Compound, Symmetry, Theory, Volume [Å3/atom]
CuPN2, I-42d, r2SCAN+rVV10, 9.5
NaCdSb, "Pnma, orthorhombic", r2SCAN+rVV10, 26.4
TaW2, Fd-3m, TPSS, 17.1
Tl3Sc2USe6, C2/m, r2SCAN+rVV10, 27.1